DFT results

Crystal & Space group & Case & Functional & Paramagnetic Curie temperature θ$_p$ by energy-mapping analysis with HSE06 [K] \\
\hline
WFe$_6$O$_{12}$ & R-3 & transition: Néel & HSE06 fit to orders & -576 \\